Calculated properties

When InGeAsS (space group R3m) (wavelength: 580, thickness: 500, diameter: 5, bias: 0, gap: HSE06, bands: semilocal) is calculated with a photodiode's simulation (drift-diffusion, with HSE06's gap and AMSET on r2SCAN's bands), the quantum efficiency at 580 nm is 77 % and the saturation current density is 7605.6 A/cm². We ran r2SCAN meta-GGA on YSc3Pd2 (space group Pmc2_1, #26) and found that its formation energy is -0.6 eV/atom. When Cu44Zr29Ni16B11 metallic glass is calculated with r2SCAN meta-GGA (remark: a learned potential made the glass; this method failed its lab check), the total thermal conductivity (100 K) is 1.88 W/(m K), the total thermal conductivity (150 K) is 2.65 W/(m K), the total thermal conductivity (200 K) is 3.37 W/(m K), the total thermal conductivity (250 K) is 4.08 W/(m K), the total thermal conductivity (400 K) is 6.18 W/(m K) and the total thermal conductivity (500 K) is 7.58 W/(m K). We ran r2SCAN meta-GGA on Ca2La(O2)2F3 (space group Cmcm, #63) and found that its energy above competing phases is 88 meV/atom. When (NH4)2Nd2(CO3)(C2O4)3·2H2O (space group P-1, #2) is calculated with HSE06 hybrid DFT (remark: 4f levels left out), the computed least direct gap is 4.92 eV. We ran r2SCAN meta-GGA on MgTiAuAg (space group F-43m, #216) and found that its volume is 17 Å³/atom. We ran HSE12s on D03-ordered Fe3Al ((001) biaxial strain, ε = -1%) and found that its volume is 13 Å³/atom. When Na2La14Ge7Te8 (space group C2/m) is calculated with r2SCAN meta-GGA, the bulk modulus is 46 GPa.